Computed values

Formula & Space group & Functional & Plasma frequency anisotropy (ω_p,max − ω_p,min) [eV] \\
\hline
BaIrN & P42/mmc & r²SCAN+D3 & 4.03 \\